Computed values

derived from G0W0 with the Bethe-Salpeter equation (from r2SCAN) predicts that RbGeH3 in Pnma has a calculated absolute deviation of the optical gap from 3.9 eV of 0.02 eV. derived from G0W0 with the Bethe-Salpeter equation (from r2SCAN) predicts that monoclinic BaH$_3$N in P2$_1$/m has a calculated absolute deviation of the optical gap from 3.9 eV of 0.53 eV.